Computed values

HfZrTi2O8 (space group P422) | PET-OMAD-S (machine-learned potential) (remark: doubtful: the cell and its end members may not have kept one structure) | energy of mixing from HfTiO4 and ZrTiO4 in the P4/nbm structure 0.170 meV/atom